DFT (r2SCAN) gives type-IV clathrate Si (space group P6/mmm) (at 300 K) a 50% thermal conductivity accumulation frequency at 100 nm grain size of 114 cm⁻¹ and a 90% thermal conductivity accumulation frequency at 100 nm grain size of 225 cm⁻¹.
r²SCAN+U gives the barium iron tantalum oxide Ba2FeTaO6 (space group #225) (calculated at 300 K) a 50% thermal conductivity accumulation frequency at 100 nm grain size of 119 cm⁻¹ and a 90% thermal conductivity accumulation frequency at 100 nm grain size of 330 cm⁻¹.
DFT (r2SCAN) gives α-AgF2 (space group #61) (calculated at 300 K) a 50% thermal conductivity accumulation frequency at 100 nm grain size of 65 cm⁻¹ and a 90% thermal conductivity accumulation frequency at 100 nm grain size of 354 cm⁻¹.
r²SCAN+rVV10 predicts that La2OTe2 (space group #72) (calculated at 600 K) has a 50% thermal conductivity accumulation frequency at 100 nm grain size of 47 cm⁻¹ and a 90% thermal conductivity accumulation frequency at 100 nm grain size of 130 cm⁻¹.
DFT (r2SCAN) predicts that the copper chromium tin sulfide Cu3Cr8SnS16 (space group #160) (calculated at 300 K) has a 50% thermal conductivity accumulation frequency at 100 nm grain size of 68 cm⁻¹ and a 90% thermal conductivity accumulation frequency at 100 nm grain size of 158 cm⁻¹.
DFT (r2SCAN) gives the indium iridium oxide InIrO4 (space group #13) (calculated at 600 K) a 50% thermal conductivity accumulation frequency at 100 nm grain size of 81 cm⁻¹ and a 90% thermal conductivity accumulation frequency at 100 nm grain size of 210 cm⁻¹.
r²SCAN+rVV10 predicts that the rubidium iron selenide RbFe2Se3 (space group #63) (calculated at 600 K) has a 50% thermal conductivity accumulation frequency at 100 nm grain size of 45 cm⁻¹ and a 90% thermal conductivity accumulation frequency at 100 nm grain size of 204 cm⁻¹.
DFT (r2SCAN) predicts that Ca6SeS5 (space group #12) (calculated at 300 K) has a 50% thermal conductivity accumulation frequency at 100 nm grain size of 107 cm⁻¹ and a 90% thermal conductivity accumulation frequency at 100 nm grain size of 212 cm⁻¹.